- Ti2NiB2 (Cmmm), compare: mixture: DFT-PBEsol V<sub>PBEsol</sub> 10.29 Å³ per atom, formation energy calculated with the PBEsol functional -0.817 eV/atom, maximum local magnetic moment (PBEsol) 0.00 μB